Calculated properties

1. monoclinic hafnium(IV) nitride (Hf₃N₄) (C2/m): DFT (r2SCAN) mean Hf–neighbor distance (6 nearest neighbors) 2.210 angstrom